Tl₂Sn₂S₃ (221̄) surface (space group C2/c)
functional: r²SCAN+rVV10
E_surf: 0.34 J/m2

chalcopyrite ZnSnP₂ (001) surface (space group I4̄2d)
functional: r²SCAN+rVV10
E_surf: 1.00 J/m2

ordered Hg₀.₁₂₅Cd₀.₈₇₅Te (110) surface (space group F4̄3m), same facet, different termination
functional: r²SCAN+rVV10
E_surf: 0.44 J/m2

ZrMo₇ (001) surface (space group P4/mmm)
functional: r²SCAN
E_surf: 3.04 J/m2

Hf3Rh4Si4 (space group Immm), (110) surface
functional: r²SCAN
E_surf: 2.20 J/m2

Mn(N₂H₄)(SO₄) (space group Pccn), (001) surface plane
functional: r²SCAN
E_surf: 0.59 J/m2

MgBe₂Se₃ (010) surface (space group Cc)
functional: r²SCAN+rVV10
E_surf: 0.65 J/m2

cotunnite-type SrH2 (space group Pnma), (100) surface, ending in H over H and Sr
functional: r²SCAN
E_surf: 0.53 J/m2

RbCrO₃Cl (100) surface (space group P2₁/c), O-terminated, with Rb beneath
functional: r²SCAN
E_surf: 0.17 J/m2

HfP2S6 (space group Fdd2), (110) surface
functional: r²SCAN
E_surf: 0.16 J/m2

RaZrSe3 (space group P63/mmc), (21-30) surface
functional: r²SCAN+rVV10
E_surf: 0.46 J/m2

Zr2As2TeSe (space group Imm2), (010) surface, ending in As over Zr2TeSe
functional: r²SCAN
E_surf: 0.50 J/m2

SbAsTe₂S (011̄3) surface (space group P3m1)
functional: r²SCAN+rVV10
E_surf: 0.31 J/m2

Cd₂Pb₃Bi (112) surface (space group I4₁/amd)
functional: r²SCAN
E_surf: 0.35 J/m2

ThFeCo4 (space group P-6m2), (11-20) surface
functional: r²SCAN
E_surf: 1.86 J/m2

Ba(BrO3)2 (space group Fdd2), (100) surface
functional: r²SCAN
E_surf: 0.30 J/m2